Calculated properties

r2SCAN+rVV10 run on glassy As48Sb14Se38 (remark: a learned potential made the glass; its conductivities tend to be high) finished: Cahill-Pohl minimum thermal conductivity at 300 K = 0.28 W/(m K), Cahill-Pohl minimum thermal conductivity at high temperature = 0.28 W/(m K), longitudinal speed of sound = 2.29 km/s, transverse speed of sound = 1.23 km/s
r2SCAN+rVV10 run on amorphous La69Zr31 oxide (remark: a learned potential made the glass) finished: Cahill-Pohl minimum thermal conductivity at 300 K = 0.76 W/(m K), Cahill-Pohl minimum thermal conductivity at high temperature = 0.83 W/(m K), longitudinal speed of sound = 4.71 km/s, transverse speed of sound = 2.37 km/s
r2SCAN+rVV10 run on glassy Al2O3-B2O3-ZrO2 (23.8 mol% B2O3 and 9.5 mol% ZrO2, balance Al2O3) (remark: a learned potential made the glass) finished: Cahill-Pohl minimum thermal conductivity at 300 K = 1.4 W/(m K), Cahill-Pohl minimum thermal conductivity at high temperature = 1.8 W/(m K), longitudinal speed of sound = 7.70 km/s, transverse speed of sound = 4.19 km/s
r2SCAN+rVV10 run on glassy Al0.87Mg0.13O1.435 (remark: a learned potential made the glass) finished: Cahill-Pohl minimum thermal conductivity at 300 K = 1.4 W/(m K), Cahill-Pohl minimum thermal conductivity at high temperature = 1.9 W/(m K), longitudinal speed of sound = 8.01 km/s, transverse speed of sound = 4.36 km/s